When Ti6Li2O13 in C2/m, #12 is calculated with r2SCAN, the high-frequency edge of the phonon DOS is 970 cm⁻¹, the highest zone-centre LO frequency is 970 cm⁻¹, the ⟨ω_ph⟩ is 395 cm⁻¹, the Debye characteristic temperature from the first moment of the phonon spectrum is 757 K, the largest phonon band gap is 0 cm⁻¹ and the energy of zero-point lattice vibrations is 73.4 meV atom⁻¹. When PtRb2F6 in P-3m1, #164 is calculated with r2SCAN, the high-frequency edge of the phonon DOS is 604 cm⁻¹, the highest zone-centre LO frequency is 604 cm⁻¹, the ⟨ω_ph⟩ is 243 cm⁻¹, the Debye characteristic temperature from the first moment of the phonon spectrum is 466 K, the largest phonon band gap is 254 cm⁻¹ and the energy of zero-point lattice vibrations is 45.1 meV atom⁻¹. When Rb6Si2O7 in P21/c is calculated with r2SCAN, the high-frequency edge of the phonon DOS is 969 cm⁻¹, the highest zone-centre LO frequency is 969 cm⁻¹, the ⟨ω_ph⟩ is 305 cm⁻¹, the Debye characteristic temperature from the first moment of the phonon spectrum is 585 K, the largest phonon band gap is 188 cm⁻¹ and the energy of zero-point lattice vibrations is 56.8 meV atom⁻¹. When ordered ZnSn0.5Si0.5N2 in I-4, #82 is calculated with r2SCAN, the high-frequency edge of the phonon DOS is 882 cm⁻¹, the highest zone-centre LO frequency is 882 cm⁻¹, the ⟨ω_ph⟩ is 428 cm⁻¹, the Debye characteristic temperature from the first moment of the phonon spectrum is 820 K, the largest phonon band gap is 95 cm⁻¹ and the energy of zero-point lattice vibrations is 79.5 meV atom⁻¹. We ran r2SCAN+U on SnIn2CoO6 in R3, #146 and found that its high-frequency edge of the phonon DOS is 650 cm⁻¹, its highest zone-centre LO frequency is 642 cm⁻¹, its ⟨ω_ph⟩ is 337 cm⁻¹, its Debye characteristic temperature from the first moment of the phonon spectrum is 647 K, its largest phonon band gap is 16 cm⁻¹ and its energy of zero-point lattice vibrations is 62.7 meV atom⁻¹. We ran r2SCAN on SnMgBa in Pnma, #62 (remark: may be too low, without LO-TO splitting) and found that its high-frequency edge of the phonon DOS is 221 cm⁻¹. When Ca3FeN3 in P63/m is calculated with r2SCAN (remark: may be too low, without LO-TO splitting), the high-frequency edge of the phonon DOS is 742 cm⁻¹. When IrPdSr2O6 in C2/m, #12 is calculated with r2SCAN, the high-frequency edge of the phonon DOS is 727 cm⁻¹, the ⟨ω_ph⟩ is 320 cm⁻¹, the Debye characteristic temperature from the first moment of the phonon spectrum is 614 K, the largest phonon band gap is 103 cm⁻¹, the energy of zero-point lattice vibrations is 59.5 meV atom⁻¹ and the constant-volume specific heat capacity at 298 K is 0.349 J/g·K. We ran r2SCAN on chalcopyrite AgAlSe2 in I-42d and found that its high-frequency edge of the phonon DOS is 389 cm⁻¹, its highest zone-centre LO frequency is 389 cm⁻¹, its ⟨ω_ph⟩ is 170 cm⁻¹, its Debye characteristic temperature from the first moment of the phonon spectrum is 327 K, its largest phonon band gap is 115 cm⁻¹ and its energy of zero-point lattice vibrations is 31.7 meV atom⁻¹. We ran r2SCAN on BaP2O6 in P212121 and found that its high-frequency edge of the phonon DOS is 1335 cm⁻¹, its ⟨ω_ph⟩ is 495 cm⁻¹, its Debye characteristic temperature from the first moment of the phonon spectrum is 949 K, its largest phonon band gap is 75 cm⁻¹, its energy of zero-point lattice vibrations is 92.0 meV atom⁻¹ and its constant-volume specific heat capacity at 298 K is 0.495 J/g·K. When NpBr3 in P63/m is calculated with r2SCAN+rVV10, the high-frequency edge of the phonon DOS is 166 cm⁻¹, the ⟨ω_ph⟩ is 106 cm⁻¹, the Debye characteristic temperature from the first moment of the phonon spectrum is 204 K, the largest phonon band gap is 0 cm⁻¹, the energy of zero-point lattice vibrations is 19.8 meV atom⁻¹ and the constant-volume specific heat capacity at 298 K is 0.204 J/g·K. When InNiTeO6 in P42nm, #102 is calculated with r2SCAN+U (remark: may be too low, without LO-TO splitting), the high-frequency edge of the phonon DOS is 747 cm⁻¹. When RbVO5P in P212121, #19 is calculated with r2SCAN+U, the high-frequency edge of the phonon DOS is 1165 cm⁻¹, the highest zone-centre LO frequency is 1164 cm⁻¹, the ⟨ω_ph⟩ is 440 cm⁻¹, the Debye characteristic temperature from the first moment of the phonon spectrum is 844 K, the largest phonon band gap is 283 cm⁻¹ and the energy of zero-point lattice vibrations is 81.8 meV atom⁻¹. We ran r2SCAN on TlPO3 in P21/c, #14 and found that its high-frequency edge of the phonon DOS is 1296 cm⁻¹, its highest zone-centre LO frequency is 1295 cm⁻¹, its ⟨ω_ph⟩ is 429 cm⁻¹, its Debye characteristic temperature from the first moment of the phonon spectrum is 823 K, its largest phonon band gap is 92 cm⁻¹ and its energy of zero-point lattice vibrations is 79.8 meV atom⁻¹. When GaMnY3S7 in P63, #173 is calculated with r2SCAN, the high-frequency edge of the phonon DOS is 398 cm⁻¹, the highest zone-centre LO frequency is 398 cm⁻¹, the ⟨ω_ph⟩ is 202 cm⁻¹, the Debye characteristic temperature from the first moment of the phonon spectrum is 387 K, the largest phonon band gap is 42 cm⁻¹ and the energy of zero-point lattice vibrations is 37.5 meV atom⁻¹. We ran r2SCAN on Sn2ZrO6 in P-31m, #162 and found that its high-frequency edge of the phonon DOS is 728 cm⁻¹, its ⟨ω_ph⟩ is 371 cm⁻¹, its Debye characteristic temperature from the first moment of the phonon spectrum is 711 K, its largest phonon band gap is 0 cm⁻¹, its energy of zero-point lattice vibrations is 68.9 meV atom⁻¹ and its constant-volume specific heat capacity at 298 K is 0.399 J/g·K.